Simulation summary

| Crystal | Space group | Theory | Polarization extinction ratio (PER) of the wire grid at 193 nm [dB] | TM transmittance of the wire-grid polarizer at 193 nm [%] |
|---|---|---|---|---|
| rhombohedral NaPt2S3 | R-3m | Meep, on r²SCAN with the gap of HSE06 | 48.6 | 28 |
| monoclinic La2AuP2O | C2/m | Meep, on r²SCAN+rVV10 | 23.2 | 28 |